Computed values

At the DFT (LDA) level, paraguanajuatite (bismuth selenide) (uniaxial strain ε = +2.4% along [112̄0]) shows a lowest zone-centre optic mode frequency (negative when imaginary) of 45.11 1/cm.
At the DFT-HSE06 level, Sc₃Bi₂AgSe₈ (space group #160) shows a lowest zone-centre optic mode frequency (negative when imaginary) of 47.47 1/cm.
According to DFT-r2SCAN, LuBS3 (space group C2/m) has a lowest zone-centre optic mode frequency (negative when imaginary) of 77.48 1/cm, a mean electronic dielectric constant ε_∞ of 6.947 and a long-wavelength index of refraction (isotropic average) of 2.636.
According to DFT-PBEsol, NaAgF2 (space group P63/mmc) has a lowest zone-centre optic mode frequency (negative when imaginary) of 43.71 1/cm, a strong-absorption onset (α = 10 μm⁻¹) of 4.065 eV, a reflectance (589 nm) of 8.472 %, a RI at 589 nm of 1.820, a k at 589 nm of 0.035 and a RI at 193 nm of 1.639.
At the DFT-r2SCAN level, Cs₂Bi₂O₅ (space group #1) (uniaxial strain ε = -0.75% along [100]) (remark: doubtful: this method may have relaxed the cell to another structure than the given one) shows a lowest zone-centre optic mode frequency (negative when imaginary) of 47.14 1/cm and a mean electronic dielectric constant ε_∞ of 3.645.
At the DFT-r2SCAN level, Al2Ga2SbAs3 (space group Pmm2) (+0.75% biaxial strain in the (001) plane) shows a lowest zone-centre optic mode frequency (negative when imaginary) of 60.79 1/cm.
At the SevenNet-l3i5 (machine-learned potential) level, Nb2Mo2CN3 (space group Pm) shows a lowest zone-centre optic mode frequency (negative when imaginary) of 132.4 1/cm.
At the HSE06+D3(BJ) level, SOI₂ (space group #11) (lattice fixed to that of SOBr₂) shows a lowest zone-centre optic mode frequency (negative when imaginary) of 26.10 1/cm.